{"compound": "trigonal Ba2H3Br", "space_group": "P-3m1, #164", "method": "SOGGA", "ΔHf [eV per atom]": -1.1}